DFT (PBEsol) predicts that InB₃N₄ (P4̄3m) has a volume of the unit cell of 63.72 Å³, a number of formula units Z of 1 and a volume per atom of 7.965 Å³. DFT (PBEsol) gives Zr₃KC₂O₂ (P3m1) a unit cell volume (8 atoms) of 108.0 Å³. PET-MAD-S 1.6 (machine-learned potential) gives PbBaSeTe (R3m) a unit cell volume (hexagonal axes, 12 atoms) of 430.4 Å³ and a volume per atom of 35.87 Å³. CHGNet 0.3.0 (machine-learned potential) predicts that Fe₂Ba₃O₈ (R3̄m) has a unit cell volume (hexagonal axes) of 647.1 Å³ and a number of formula units Z of 3. r²SCAN+rVV10 predicts that Bi4Te5S (Cm) has a conventional cell volume of 672.4 Å³ and a number of atoms in the cell of 20. DFT (PBEsol) predicts that calcite CaCO₃ has a unit cell volume (hexagonal axes) of 365.9 Å³ and a number of formula units Z of 6. DFT (r2SCAN) predicts that HgRbCs₂F₆ (Fm3̄m) has a unit cell volume of 880.4 Å³ and a number of atoms in the cell of 40. DFT (r2SCAN) gives Zn₂IrBa₃ (Pnma) a volume of the unit cell of 820.1 Å³ and a number of formula units Z of 4. r²SCAN+rVV10 predicts that MoAsSe2 (P3) has a unit cell volume (Z = 12) of 1102 Å³ and a volume per atom of 22.96 Å³. r²SCAN+D3(BJ) predicts that Ge₂Sb₂O (Cmc2₁) has a volume of the conventional unit cell of 490.5 Å³ and a number of formula units Z of 4. r²SCAN+D3(BJ)-ATM gives Y4SeS2 (R-3m) a unit cell volume (hexagonal axes) of 502.1 Å³ and a number of atoms in the cell of 21. DFT (PBEsol) predicts that BiAu₃Te₄ (C2/m) has a volume of the conventional unit cell of 419.9 Å³ and a number of formula units Z of 2. DFT (r2SCAN) predicts that HgF₂ (Fm3̄m) has a unit cell volume (Z = 4) of 170.8 Å³. DFT-LDA predicts that cubic TiS₂ (Fd3̄m) has a volume of the conventional unit cell (Z = 16) of 856.6 Å³. DFT (PBEsol) predicts that wurtzite GaN (P6₃mc) has a cell volume of 45.54 Å³, a number of formula units Z of 2 and a volume per atom of 11.38 Å³. r²SCAN+rVV10 gives HfS₂ (Pnma) a cell volume (36 atoms) of 804.2 Å³. DFT (r2SCAN) predicts that PbIn₂CdCl₆ (R3) has a unit cell volume (hexagonal axes, 30 atoms) of 922.6 Å³. SevenNet-0 (machine-learned potential) predicts that Bi₄AgPd₃Sr₂ (P4̄m2) has a unit cell volume (10 atoms) of 270.0 Å³. PET-OMat-S (machine-learned potential) predicts that Au12Ge (Im-3) has a unit cell volume of 476.3 Å³ and a number of atoms in the cell of 26. hybrid DFT (HSE06) predicts that Cu₂ScLuO₂Se₂ (P4mm) has a unit-cell volume (Z = 1) of 123.6 Å³. DFT (r2SCAN) predicts that CoBaN (Cmcm) has a conventional cell volume of 493.2 Å³ and a number of formula units Z of 8. DFT (r2SCAN) gives Mg4IrPdGe2 (P-6m2) a unit-cell volume of 140.0 Å³ and a number of atoms in the cell of 8. PET-MAD-S 1.6 (machine-learned potential) predicts that Ta₅ZrC₆ (C2/m) has a cell volume of 273.6 Å³ and a number of atoms in the cell of 24. r²SCAN-L predicts that Rh₆Sc₂B (Fm3̄m) has a conventional cell volume (Z = 4) of 514.8 Å³.